Calculated properties

When Fm-3m NaCl(100) on Cmc21 Bi2SiO5(110), fit 3 is calculated with r²SCAN+rVV10 with HSE06 band edges, the valence offset (film less substrate) is -1.01 eV and the conduction offset (film less substrate) is 1.93 eV. When SrS2(001) (I4/mcm) deposited on BeSe(110) (F-43m) is calculated with r²SCAN+rVV10 with HSE06 band edges, the valence offset (film less substrate) is 0.17 eV and the conduction offset (film less substrate) is -0.79 eV. We ran r²SCAN+rVV10 with HSE06 band edges on CdTe(100) (F-43m) deposited on Ba2ZrO4(001) (I4/mmm) and found that its valence offset (film less substrate) is 1.72 eV and its conduction offset (film less substrate) is -1.60 eV. When Fm-3m LiCl(100) on Fm-3m Cs2PtCl6(100) is calculated with r²SCAN+rVV10 with HSE06 band edges, the valence offset (film less substrate) is -1.08 eV and the conduction offset (film less substrate) is 3.66 eV. When MgB9N(0001) (R-3m) deposited on IrF3(01-12) (R-3c) is calculated with r²SCAN+rVV10 with HSE06 band edges, the valence offset (film less substrate) is -0.0468 eV and the conduction offset (film less substrate) is -0.923 eV. We ran r²SCAN+rVV10 with HSE06 band edges on K2MgH4(001) (I4/mmm) deposited on Ba5Sb4(100) (Cmce) and found that its valence offset (film less substrate) is -1.23 eV and its conduction offset (film less substrate) is 2.66 eV. We ran r²SCAN+rVV10 with HSE06 band edges on KBr(110) (Fm-3m) deposited on Al2O3(01-12) (R-3c) and found that its valence offset (film less substrate) is 0.728 eV and its conduction offset (film less substrate) is -1.95 eV. We ran r²SCAN+rVV10 with HSE06 band edges on MoO3(100) (Pnma) deposited on RuSe2(100) (Pa-3) and found that its valence offset (film less substrate) is -1.58 eV and its conduction offset (film less substrate) is 0.394 eV. We ran HSE06 on CdZnTe2(100) (P-4m2) [zincblende (110)] deposited on InGaSb2(100) (P-4m2) [zincblende (110)] (remark: not checked against measurements) and found that its valence offset (film less substrate) is -0.78 eV and its conduction offset (film less substrate) is 0.64 eV. We ran r²SCAN+rVV10 with HSE06 band edges on CuPN2(101) (I-42d) deposited on MgF2(100) (P42/mnm) and found that its valence offset (film less substrate) is 4.67 eV and its conduction offset (film less substrate) is -1.67 eV. When I-42d AgGaTe2(101) on P63mc ZnO(11-20) is calculated with r²SCAN+rVV10 with HSE06 band edges, the valence offset (film less substrate) is 1.53 eV and the conduction offset (film less substrate) is 0.07 eV. We ran r²SCAN+rVV10 with HSE06 band edges on ZnGeP2(100) (I-42d) deposited on ZnSiAs2(100) (I-42d), fit 3 (remark: not checked against measurements) and found that its valence offset (film less substrate) is -0.27 eV and its conduction offset (film less substrate) is -0.09 eV. When SnSe2(0001) (P-3m1) deposited on ScAl3N4(010) (Cm) [wurtzite (11-20)] is calculated with r²SCAN+rVV10 with HSE06 band edges, the valence offset (film less substrate) is 0.180 eV and the conduction offset (film less substrate) is -3.59 eV. When RuP2(010) (Pnnm) deposited on CaO(100) (Fm-3m) is calculated with r²SCAN+rVV10 with HSE06 band edges, the valence offset (film less substrate) is -0.03 eV and the conduction offset (film less substrate) is -4.29 eV. When TiPtSn(110) (F-43m) deposited on Ag2SiO3(011) (P212121) is calculated with r²SCAN+rVV10 with HSE06 band edges, the valence offset (film less substrate) is 1.17 eV and the conduction offset (film less substrate) is 0.36 eV. We ran r²SCAN+rVV10 with HSE06 band edges on Ag2MoO4(111) (Fd-3m) deposited on YOF(0001) (R-3m) and found that its valence offset (film less substrate) is 0.84 eV and its conduction offset (film less substrate) is -2.32 eV. When InS(101) (Pnnm) deposited on AgAlSe2(103) (I-42d) is calculated with r²SCAN+rVV10 with HSE06 band edges, the valence offset (film less substrate) is -0.0219 eV and the conduction offset (film less substrate) is -0.446 eV. When Pnnm FeP2(101) on Pmc21 InGaN2(100) [wurtzite (11-20)] is calculated with r²SCAN+rVV10 with HSE06 band edges, the valence offset (film less substrate) is 0.88 eV and the conduction offset (film less substrate) is 0.90 eV. We ran r²SCAN+rVV10 with HSE06 band edges on CdTe(110) (F-43m) deposited on HgCdTe2(100) (P-4m2) [zincblende (110)], fit 2 (remark: not checked against measurements) and found that its valence offset (film less substrate) is -0.23 eV and its conduction offset (film less substrate) is 0.62 eV. When Pr2O3(0001) (P-3m1) deposited on MgSb2O6(001) (P42/mnm) is calculated with r²SCAN+rVV10 with HSE06 band edges (remark: 4f levels left out), the valence offset (film less substrate) is 0.530 eV and the conduction offset (film less substrate) is 2.45 eV. We ran r²SCAN+rVV10 with HSE06 band edges on As2Se3(010) (P21/c) deposited on AuBr(001) (P42/ncm) and found that its valence offset (film less substrate) is 0.15 eV and its conduction offset (film less substrate) is -0.39 eV. We ran r²SCAN+rVV10 with HSE06 band edges on R-3m Sr3P2O8(0001) on Fddd RuAl2(001) and found that its valence offset (film less substrate) is -4.21 eV and its conduction offset (film less substrate) is 2.73 eV. We ran r²SCAN+rVV10 with HSE06 band edges on Fm-3m NaCl(100) on Fd-3m Ge(100), fit 3 and found that its valence offset (film less substrate) is -4.01 eV and its conduction offset (film less substrate) is 2.00 eV. When Bi2In4S9(001) (P21/m) deposited on V2MoO8(010) (Cmm2) is calculated with r²SCAN+rVV10 with HSE06 band edges, the valence offset (film less substrate) is 1.15 eV and the conduction offset (film less substrate) is 1.51 eV. We ran r²SCAN+rVV10 with HSE06 band edges on F-43m AlSb(110) on P21/m Bi2In4S9(001) and found that its valence offset (film less substrate) is 0.891 eV. We ran r²SCAN+rVV10 with HSE06 band edges on SiGe(110) (F-43m) deposited on CdTe(110) (F-43m) and found that its valence offset (film less substrate) is 1.25 eV and its conduction offset (film less substrate) is 0.97 eV. We ran r²SCAN+rVV10 with HSE06 band edges on K2PdCl4(001) (P4/mmm) deposited on Al2O3(01-12) (R-3c) and found that its valence offset (film less substrate) is 0.284 eV and its conduction offset (film less substrate) is -4.86 eV. We ran r²SCAN+rVV10 with HSE06 band edges on KNbO3(010) (Amm2) deposited on CaSnO3(001) (Pnma) and found that its valence offset (film less substrate) is 0.0607 eV and its conduction offset (film less substrate) is -0.857 eV. We ran r²SCAN+rVV10 with HSE06 band edges on SrF2(111) (Fm-3m) deposited on Ac2O3(0001) (P-3m1) and found that its valence offset (film less substrate) is -3.25 eV and its conduction offset (film less substrate) is 0.935 eV. We ran r²SCAN+rVV10 with HSE06 band edges on SrV2O6(001) (Pnma) deposited on ZrO2(111) (Fm-3m), fit 2 and found that its valence offset (film less substrate) is -0.632 eV and its conduction offset (film less substrate) is -1.42 eV. We ran r²SCAN+rVV10 with HSE06 band edges on Sr2PdO3(001) (Immm) deposited on ZrO2(100) (P42/nmc) and found that its valence offset (film less substrate) is 0.95 eV and its conduction offset (film less substrate) is -2.72 eV. We ran r²SCAN+rVV10 with HSE06 band edges on F-43m BN(110) on P21/c La2SiO5(100) and found that its valence offset (film less substrate) is 0.94 eV and its conduction offset (film less substrate) is 0.49 eV.